Calculations on monoclinic La₆CoBi₂ [P2₁/c] with r2SCAN meta-GGA yield a unit cell volume (Z = 2) of 615.1 Å³. With DFT (PBEsol), we obtain for CuAu-ordered GaInSb₂ [P4̄m2] a cell volume of 126.2 Å³ and a number of formula units Z of 1. Calculations on rhombohedral Ba₂BiCdO₆ [R3̄] with r²SCAN+rVV10 yield a cell volume V (hexagonal axes, 30 atoms) of 457.5 Å³. Calculations on Mn5Ni6Si [Immm] with DFT (PBEsol) yield a cell volume of 275.5 Å³ and a number of atoms in the cell of 24. With PET-OMAD-S (machine-learned potential), we obtain for cubic Nb₆PtAl [Pm3̄] a unit-cell volume of 135.5 Å³ and a number of formula units Z of 1. With DFT (PBE), we obtain for Mn2ZnCuIn8 [P422] a volume of the unit cell (Z = 1) of 251.2 Å³. With DFT (PBEsol), we obtain for spinel SnGe₂N₄ a volume of the conventional unit cell of 618.1 Å³ and a number of atoms in the cell of 56. Calculations on BaAg4 [Fmmm] with r2SCAN meta-GGA yield a conventional cell volume (Z = 4) of 499.2 Å³.